DFT results

Au3Co3Fe2 in Pmmm by PET-OMat-S (machine-learned potential) => volume of the unit cell (Z = 1) 111.0 Å³
Bi3In4PS4 in Cm by DFT-PBEsol => volume of the conventional unit cell (24 atoms) 655.1 Å³
In2PAs in R3m by GFN1-xTB (tight binding) => cell volume V (hexagonal axes) 654.4 Å³, number of formula units Z 6, volume per atom 27.27 Å³
Pd2Ru in P4/nmm by DFT-PBE => unit-cell volume (Z = 2) 88.74 Å³, volume per atom 14.79 Å³